Simulation summary

Task: estimate the DFT-r2SCAN result for CePtGa in Pnma, no. 62.
Answer: worst-axis ρ_0λ 27.1 ×10⁻¹⁶ Ω m² and transport spin polarisation -30 %

Q: What does DFT-r2SCAN give for Y₂Ir₂In in Immm, no. 71?
A: The worst-axis ρ_0λ is 25.3 ×10⁻¹⁶ Ω m².